First-principles data

In₃AsP₂ (Cc), p-type transport
functional: HSE06 + SOC
max. power factor/τ (Seebeck magnitude ≥ 100 μV/K, T = 300 K): 8.2 ×10¹⁰ W/(m K² s)
max. power factor/τ (Seebeck magnitude ≥ 100 μV/K, T = 600 K): 34 ×10¹⁰ W/(m K² s)

MnIr4 (I4/m)
functional: r2SCAN + SOC
μ_orb of Mn (spins ∥ c): 0.084 μ_B
Mn orbital magnetic moment (spin quantization axis along [110]): 0.077 μ_B

LiCuF2 (R-3m)
functional: r²SCAN
r²SCAN bandgap excluding SOC: 2.20 eV

BaPd₂Sn (Pmmn)
functional: r²SCAN
Sn 5p orbital occupancy per atom: 3.1
DOS-weighted average of E − EF over occupied Sn 5p states: -2.75 eV

Mg₃GaN₃ (P4/mmm)
functional: HSE
DOS near EF (about ±0.2 eV): 0.123 states/eV per atom
G_Hill: 36.60 GPa
E_VRH: 98.51 GPa
c11: 238.0 GPa
c12: 18.61 GPa
c13: 42.80 GPa

Cs₂S₂ (dicesium disulfide) (Immm), (031) facet
functional: r²SCAN
γ_surf: 0.14 J m-2

Nb₄V₁₂BeSiB₈ (P4/mcc), (102) facet
functional: r²SCAN
γ_surf: 3.32 J m-2

Ca₃Rh(CN)₃ (P6₃/m), electrons in the conduction band
functional: r2SCAN + SOC
remark: The undoped crystal's own electrons and holes change the coefficient by 10 μV/K or more up to 10¹⁹ per cm³ at 900 K, and the second set's often at heavier doping and lower temperature too. Those values hang on the gap, and on giving electrons and holes the same relaxation time. r2SCAN usually makes a gap too narrow. HSE06 gives these bands a gap of 1.29 eV
peak thermoelectric power factor per relaxation time at 300 K: 4.1 ×10¹⁰ W/(m K² s)
peak thermoelectric power factor per relaxation time at 600 K: 11 ×10¹⁰ W/(m K² s)
peak thermoelectric power factor per relaxation time at 900 K: 20 ×10¹⁰ W/(m K² s)

Nb₂TeO₈ (C2/m)
functional: r²SCAN
high-frequency dielectric constant: 4.00
lattice contribution to the permittivity ε_latt: 9.28
RI: 2.00
birefringence δ: 0.263
sub-bandgap reflectance: 0.111
electronic contribution to the polarizability: 18.6 Å³ per formula unit

Cu3Al (Immm)
functional: r²SCAN
average volume per atom: 12.1 Å³/atom

BaErAgSe₃ (Cmcm), temperature: 300 K
functional: r2SCAN+rVV10
cubic anharmonic force as a percentage of the harmonic force at classical thermal displacements: 21
Γ_4ph as a percentage of Γ_total for heat-carrying phonons: 11
wave-like tunneling share of κL in percent: 6

Ge₃SnSeTe₃ (P4/mmm)
functional: GGA-PBEsol
average volume per atom: 26.3 Å³/atom

Hf₂Ni₉As (P4/mmm)
functional: r²SCAN
dip position in the reflection spectrum: 500 nm
reflectance at the dip minimum: 51 %

CaSc₂O₄ (calcium scandate) (Pnma), (001) facet
functional: G0W0 from r2SCAN, with the vacuum from r2SCAN
ionisation energy of the most stable surface (G₀W₀): 7.28 eV
electron affinity χ of the lowest-energy surface from G_0W_0: 1.20 eV

Rb₂Li₁₄Pb₃O₁₄ (Immm)
functional: r²SCAN
mean phonon frequency ⟨ω⟩ for Rb atoms: 75 cm-1
mean phonon frequency ⟨ω⟩ for Li atoms: 441 cm-1
mean phonon frequency ⟨ω⟩ for Pb atoms: 137 cm-1
mean phonon frequency ⟨ω⟩ for O atoms: 372 cm-1

RbBaMnO₄ (Pnma), (001) facet, top layer Ba, then 2 O, from the bulk band edges
functional: r2SCAN+U
surface IP: 3.66 eV